* Ca3NbVO8 (Cm): HSE06 ρ 3.573 g cm⁻³, ⟨d_NN⟩ 1.881 Å, lattice parameter a 10.39 Å, lattice parameter b 5.712 Å, lattice constant c 6.693 Å, angle between the a and c axes of the conventional cell 113.4 deg
* SrInSn2 (P4/mmm): r2SCAN unscreened free-carrier plasma energy ħω_p 6.28 eV, smallest principal value of unscreened ħω_p 3.42 eV, ħω of the lowest plasmon 11.63 eV, plasmonic quality factor −ε_1/ε_2 at 633 nm 0.03, solar energy absorption of an opaque layer 30 %, visible light transmittance of a 10 nm film 16 %
* γ-germanium(IV) nitride, Ge-site vacancy (V_Ge), site 16d at 0.5 0.5 0.5, in equilibrium with the phases into which the crystal would decompose: r²SCAN with HSE06 band edges formation energy at the VBM for charge state +4 3.61 eV, formation energy at the VBM for charge state +3 4.02 eV, formation energy at the VBM for charge state +2 4.91 eV, formation energy at the VBM for charge state +1 5.94 eV, formation energy at the VBM for charge state 0 7.37 eV
* triclinic MnNi₂O₆Sb (P1, no. 1): r²SCAN+U energy above the ground-state hull 34 meV atom⁻¹, ρ 6.16 g cm⁻³, SOC-corrected formation energy -1.570 eV per atom
* trigonal Au₂RuTe₃ (gold ruthenium telluride) (P3̄1m, no. 162): r²SCAN+rVV10 enthalpy of formation 0.04 eV per atom
* monoclinic ordered Sn₀.₂Si₀.₄Ge₀.₄ (Cm, no. 8), at 0.5 GPa: PET-OMAD-S (machine-learned potential) (remark: without LO-TO splitting) highest-frequency Γ mode without LO–TO splitting 391 1/cm
* monoclinic Bi₂O₂Se₃Sr₂ (C2/m, no. 12): HSE06 avg. 1NN shell distance (Bi site) 2.077 Å
* Zr5Ga3 (P63/mcm): rMGGAC DOS near E_F (about ±0.4 eV) 0.757 states/eV per atom
* Ca2MnGaO5 (Pnma): HSE06 max. abs. magnetic moment per Mn atom (within atomic spheres) 3.31 Bohr magnetons
* monoclinic aluminium selenide (Al₂Se₃) (Cc, no. 9), Be-for-Al substitution (Be_Al), site 4a at 0 0.08 0: r²SCAN+rVV10 with HSE06 band edges (remark: further charges may be stable) number of unpaired electrons (q = 0) 1, number of unpaired electrons (q = -1) 0.00
* orthorhombic Ag₇AuF₁₂ (silver gold fluoride) (Immm, no. 71): HSE06 calculated band gap in one spin channel 1.50 eV
* trigonal NaLaBe₂H₈ (sodium lanthanum beryllium hydride) (P3̄, no. 147): r2SCAN electron effective mass 3.00 m0